Q: What does r²SCAN give for trigonal Ta<sub>10</sub>Ge<sub>6</sub>C [P-31m, #162]?
A: The N(E<sub>F</sub>) with SOC is 0.47 per eV per atom.

Q: What does BEEF-vdW give for tetragonal InAlZn<sub>2</sub> [P4/mmm, #123]?
A: The lowest optical-branch frequency at the BZ center (negative for an imaginary mode) is 17.80 cm^-1.

Task: estimate the HSE06 result for rhombohedral MgCN<sub>2</sub> [R-3m, #166] (ε_[0001] = -0.5%, uniaxial).
Answer: calculated energy band gap 5.18 eV

Q: What does r²SCAN give for tetragonal MgZr<sub>2</sub>Ni [P4mm, #99]?
A: The DOS at E<sub>F</sub> is 0.68 per eV per atom.

Q: What does r²SCAN+rVV10 give for hexagonal SiAs<sub>2</sub>Se<sub>5</sub> [P6<sub>3</sub>/mmc, #194]?
A: The average volume per atom is 24.2 Å³/atom.

Task: estimate the r²SCAN+rVV10 result for a Ca (111)/Nb<sub>5</sub>Se<sub>4</sub> (100) stack.
Answer: separation work 1.05 J/m², closest atomic contact across the interface 2.73 Å and contact potential difference V<sub>CPD</sub> -0.984 eV

Q: What does r²SCAN+U give for rhombohedral MgMn<sub>2</sub>(BO<sub>3</sub>)<sub>2</sub> [R-3, #148]?
A: The T<sub>N</sub> is 104 K, the mean-field estimate of the ordering temperature is 280 K, the θ<sub>CW</sub> is -302 K, the energy span of the magnon dispersion is 28 meV and the maximum spin wave speed c<sub>max</sub> is 9.3 km s⁻¹.

Q: What does r²SCAN give for Ag4AuGa [Amm2]?
A: The DOS at E<sub>F</sub> is 0.24 per eV per atom.

Q: What does r²SCAN+U+rVV10 shifted to the HSE06 gap give for RbTl2CrCl6 [P21/c]?
A: The refractive index (589 nm, 8° from c) is 1.95, the refractive index (589 nm, nearly ⊥ bc plane) is 1.96 and the refractive index along the b axis at 589 nm is 1.98.

Task: estimate the r²SCAN+U result for BaFe2O4 [Cmc21].
Answer: mean linear thermal expansivity at 1000 K 10.9 ppm/K

Task: estimate the PBEsol result for monoclinic Nb<sub>4</sub>Au (001) [C2/m, #12] (thickness t = 21.7 Å).
Answer: surface energy 2.38 J/m²

Task: estimate the r²SCAN+rVV10 result for tetragonal Cu<sub>2</sub>CrSe<sub>4</sub> [P-42m, #111] (orbitals: Cr Cu Se).
Answer: E<sub>exf</sub> per unit area 23.3 meV/Å^2, Cr s-projected share of the highest occupied states of the isolated monolayer 0.00 %, Cr d character at the valence band maximum of the free-standing monolayer 0.00 %, Cu s-projected share of the highest occupied states of the isolated monolayer 0.00 %, Cu d character at the valence band maximum of the free-standing monolayer 27 % and Se s-projected share of the highest occupied states of the isolated monolayer 0.00 %

Task: estimate the r²SCAN result for triclinic Ca<sub>5</sub>Ge<sub>3</sub>O<sub>11</sub> [P-1, #2].
Answer: K/μ 2.49, longitudinal acoustic velocity 5.71 km s⁻¹, transverse sound velocity 2.92 km s⁻¹, Debye velocity 3.27 km s⁻¹, Debye temperature (Θ<sub>D</sub>) 407 K and lower limit of lattice thermal conductivity 1.1 W m-1 K-1

Q: What does r²SCAN give for triclinic Ni<sub>7</sub>PdPt<sub>3</sub> [P1, #1]?
A: The net magnetization is 0.61 T and the spin polarization at E<sub>F</sub> is -73 %.

Q: What does r²SCAN with HSE06 band edges give for Al at the Zn position (AlZn) in nowackiite (Cu<sub>6</sub>Zn<sub>3</sub>As<sub>4</sub>S<sub>12</sub>) (growth conditions giving the lowest defect formation energy) (remark: further charges may be stable)?
A: The energy of formation for net charge +1 with the electron chemical potential at the VBM is 0.17 eV, the energy of formation for net charge 0 with the electron chemical potential at the VBM is 1.09 eV and the energy of formation for net charge -1 with the electron chemical potential at the VBM is 2.00 eV.

Task: estimate the r²SCAN result for monoclinic PdPtSn<sub>2</sub> [P2<sub>1</sub>/m, #11].
Answer: ε″ (interband, 3 eV) 12 and ε″ (interband, 5 eV) 8.1